Simulation summary

orthorhombic LaFeO3 (Pnma) by r2SCAN → total magnetization per formula unit 0.00 μ_B
HfH3 (No. 194) by r2SCAN → total magnetization per formula unit 0.00 μ_B
RbNa2Nb3O9 (P6mm) by r2SCAN+rVV10 → total magnetization per formula unit 0.00 μ_B
xenotime YbPO4 by vdW-DF-cx → total magnetization per formula unit 1.00 μ_B
CSb3 (No. 12) by r2SCAN+rVV10 → total magnetization per formula unit 0.00 μ_B
KLaTe2 (R-3m) by r2SCAN → total magnetization per formula unit 0.00 μ_B
V5Si (No. 65) by r2SCAN → total magnetization per formula unit 0.00 μ_B
BaAlSiH (No. 164) by r2SCAN+D3 → total magnetization per formula unit 0.00 μ_B
SrY2Te3 (No. 194) by r2SCAN → total magnetization per formula unit 0.00 μ_B
Sc7Mg5 (No. 8) by r2SCAN → total magnetization per formula unit 0.00 μ_B
InSb2Se (No. 123) by r2SCAN+rVV10 → total magnetization per formula unit 0.00 μ_B
FeO (No. 2) by r2SCAN+U+rVV10 → total magnetization per formula unit 0.00 μ_B
Fe4PtNi (No. 65) by HSE06 (remark: another spin order may be lower) → total magnetization per formula unit 13.64 μ_B
Th3Si2 (No. 127) by SCAN → total magnetization per formula unit 0.00 μ_B
PdPtBr4 (No. 2) by r2SCAN → total magnetization per formula unit 0.00 μ_B
InGaUO6 (No. 149) by r2SCAN → total magnetization per formula unit 0.00 μ_B